Ni4Cu3Al (I4/mmm), (100) surface, 7.2 Å film | HSE12s | work function Φ 4.6 eV
HfWC2 (P63/mmc), (10-13) surface | r2SCAN meta-GGA | work function Φ 3.5 eV
Ba12V4O19 (C2/m, monoclinic), (001) facet, terminated by half a layer of Ba2O over Ba | r2SCAN meta-GGA | work function Φ 1.8 eV
HfMn6Sn6 (P6/mmm, hexagonal), (10-10) facet, terminated by half a layer of Sn over 4 Mn | r2SCAN meta-GGA | work function Φ 4.2 eV
SrCaRhGa, slab model of the (11-20) surface, about 11 Å thick (on the ordered crystal's own axes) | r2SCAN meta-GGA | work function Φ 3.0 eV
Nb7Mo (P4/mmm, tetragonal), (100) facet, terminated by half a layer of Nb over Nb3Mo | r2SCAN meta-GGA | work function Φ 3.5 eV
MgRuGa2 (P21/c, monoclinic), (010) facet, 7.4 Å film | DFT-LDA | work function Φ 4.4 eV
Y3Zn9Al2 (Immm, orthorhombic), (011) facet, terminated by Zn over YZnAl | r2SCAN meta-GGA | work function Φ 3.8 eV
Zr3GeC (Cmcm), (010) surface | r2SCAN meta-GGA | work function Φ 4.5 eV
Nd2ThSi4 (Immm, orthorhombic), (001) facet | r2SCAN meta-GGA | work function Φ 2.5 eV
Y4CSn2 (I4/mmm), (100) surface, 9.5 Å film | DFT (PBEsol) | work function Φ 3.3 eV
Ta3NbC4 (Cmmm, orthorhombic), (201) facet, terminated by Ta3NbC4 over Ta3NbC4 | r2SCAN meta-GGA | work function Φ 3.6 eV
Zr2Fe3Al (P63/mmc), (10-10) surface | r²SCAN+rVV10 | work function Φ 3.9 eV
GdIr2 (Fd-3m), (110) surface, ending in Ir over GdIr | r2SCAN meta-GGA | work function Φ 4.4 eV
BiCuPtS2 (Cmc21, orthorhombic), (010) facet | r2SCAN meta-GGA | work function Φ 5.3 eV
Cs2Au2Cd (Immm, orthorhombic), (001) facet | r²SCAN+rVV10 | work function Φ 1.8 eV
Co2GeP (Pmn21, orthorhombic), (120) facet, no spin | r2SCAN meta-GGA | work function Φ 5.1 eV
BaAgGa6 (P4/mmm, tetragonal), (111) facet | r2SCAN meta-GGA | work function Φ 3.7 eV
W5Mo (Cmmm, orthorhombic), (021) facet, terminated by half a layer of Mo over W | r2SCAN meta-GGA | work function Φ 3.8 eV
Sr6Nb7O21 (R-3, rhombohedral), (10-11) facet, terminated by SrO over NbO2 and O | r2SCAN meta-GGA | work function Φ 3.1 eV
CuGeAsS (R3m, rhombohedral), (10-11) facet, terminated by As over Ge | r2SCAN meta-GGA | work function Φ 5.6 eV
RbAu3Ga2 (Pnma, orthorhombic), (210) facet | r2SCAN meta-GGA | work function Φ 3.2 eV
NiCu2Zn (P4/mmm), (111) surface, no spin | r2SCAN meta-GGA | work function Φ 4.8 eV
Mn2Co2Si (R-3m), (0001) surface | r2SCAN meta-GGA | work function Φ 3.9 eV